First-principles data

Task: estimate the r2SCAN+U result for Na2Mn(CO3)(PO4) (P21/m).
Answer: Curie temperature 10 K, TMF 34 K, paramagnetic Curie–Weiss temperature 34 K and spin wave (SW) bandwidth WSW 8.1 meV

Task: estimate the DFT (r2SCAN) result for KPt2F11 (Ibam).
Answer: Curie temperature 5.9 K, TMF 10 K, paramagnetic Curie–Weiss temperature 10 K, spin wave (SW) bandwidth WSW 13 meV, spin-wave stiffness 15 meV Å² and exchange stiffness coefficient 0.05 pJ/m

Task: estimate the DFT (r2SCAN) result for CaNi4Ag (F-43m).
Answer: Curie temperature 235 K, TMF 350 K, paramagnetic Curie–Weiss temperature 350 K and spin wave (SW) bandwidth WSW 600 meV

Task: estimate the r2SCAN+U result for Li2AgVCl6 (R3).
Answer: Curie temperature 2.3 K, TMF 3.3 K, paramagnetic Curie–Weiss temperature 3.3 K, spin wave (SW) bandwidth WSW 2.2 meV, spin-wave stiffness 4.4 meV Å² and exchange stiffness coefficient 0.02 pJ/m

Task: estimate the DFT (r2SCAN) result for η-carbide W6Fe6C.
Answer: Curie temperature 848 K, TMF 1210 K, paramagnetic Curie–Weiss temperature 1190 K and spin wave (SW) bandwidth WSW 384 meV
When it is measured, the Curie-Weiss temperature is 28 K (η-carbide type, Curie-Weiss susceptibility fit).